BeZn3S4 (I-42m) | PBEsol | lowest optical phonon frequency at Γ (imaginary shown as negative) 100.5 1/cm | average high-frequency dielectric constant 5.928 | direction-averaged n(0) 2.435 | optical birefringence (extraordinary minus ordinary) -0.009
PdZrAs2(100) (P4/nmm), 9.7 Å film | PET-OMat-S (machine-learned potential) | E_surf 1.07 J m-2